Q: What does DFT (r2SCAN) give for GeMg₂O₄ [Fd-3m] (300 K)?
A: The median mean free path of heat-carrying phonons is 120 nm, the median heat-carrier speed is 4.7 km s⁻¹ and the median phonon lifetime (heat-carrying modes) is 21 ps.

Q: What does r²SCAN+U give for Ca₄F₁₀V [C2/m] (300 K)?
A: The median mean free path of heat-carrying phonons is 8.6 nm, the median heat-carrier speed is 3.5 km s⁻¹ and the median phonon lifetime (heat-carrying modes) is 2.3 ps.

Q: What does r²SCAN+rVV10 give for RbFeS2 [C2/c] (at 600 K)?
A: The median mean free path of heat-carrying phonons is 3.2 nm, the median heat-carrier speed is 2.2 km s⁻¹ and the median phonon lifetime (heat-carrying modes) is 1.5 ps.

Task: estimate the r²SCAN+rVV10 result for GeHfTe₄ [Cmc2₁] (600 K).
Answer: median mean free path of heat-carrying phonons 21 nm, median heat-carrier speed 1.6 km s⁻¹ and median phonon lifetime (heat-carrying modes) 13 ps